Calculated properties

HSE06 predicts that TiSi2 in Cmcm, no. 63 (same cell size and shape as ZrSi2) has a density of states within about 0.2 eV of the Fermi level of 0.237 states/eV per atom.